Simulation summary

Calculations on tetragonal ZnAuPS₄ (space group #82) (temperature: 300, doping: 19) with r²SCAN yield a hole conductivity effective mass at room temperature and a carrier concentration of 10¹⁹ cm⁻³ of 1.42 m0, a p-type complexity factor Nv*K* at room temperature and p = 10¹⁹ cm⁻³ of 3.3 and a (S²σ)_max for hole doping along the highest-PF axis (CRTA, τ = 10 fs, T = 300 K) of 20.2 μW/(cm K²).